| Compound | Symmetry | System | Method | Remark | Result |
|---|---|---|---|---|---|
| Ba3Sb2O | Pbam | - | r²SCAN+rVV10 | - | elastic shear modulus 21.5 GPa; Young's modulus E 53.7 GPa; Poisson's ratio (μ) 0.25; density 5.55 g/cc; bulk modulus (K) 35.1 GPa; AU 0.14 |
| Ag2CdSiTe4 | I-42m | - | derived from DFT (r²SCAN) | - | Eg (r2SCAN starting point of G0W0) 0.67 eV |
| CaLaMg2In2 | P-3m1 | - | r²SCAN | - | electric field gradient (EFG) Vzz at indium nuclei 12.5 ×10²¹ V/m²; In-site field-gradient asymmetry parameter 0.00; In quadrupolar coupling constant CQ (absolute value) 234 MHz; position of the highest-frequency peak in the indium NQR spectrum 39.0 MHz |
| sudovikovite (platinum diselenide) | - | conduction electrons | r²SCAN with spin–orbit coupling | The undoped crystal's own electrons and holes change the coefficient by 10 μV/K or more up to 10²⁰ per cm³ at 300 K, up to 10²⁰ at 600 K and up to 10²¹ at 900 K, and the second set's often at heavier doping and lower temperature too. Those values hang on the overlap, and on giving electrons and holes the same relaxation time. r2SCAN can close a real gap. HSE06 gives these bands no gap | absolute Seebeck coefficient S(T = 900 K) at doping level N = 1e+18 cm⁻³ -81 μV K⁻¹; absolute Seebeck coefficient S(T = 900 K) at doping level N = 1e+19 cm⁻³ -83 μV K⁻¹; absolute Seebeck coefficient S(T = 900 K) at doping level N = 1e+20 cm⁻³ -105 μV K⁻¹; absolute Seebeck coefficient S(T = 900 K) at doping level N = 1e+21 cm⁻³ -146 μV K⁻¹ |